According to AMSET without the carriers' screening of phonons (r2SCAN's bands fitted to HSE06's, with spin-orbit coupling), NaAgSbAs in Pna21, no. 33 (temperature: 900, bands: hse06, carriers: electrons, doping: 19) has a polar optical phonon scattering rate of electrons in the pure crystal at 900 K of 90.1 per ps and a Seebeck coefficient calculated with AMSET at 900 K and an electron concentration of 10¹⁹ cm⁻³ of -442 μV/K.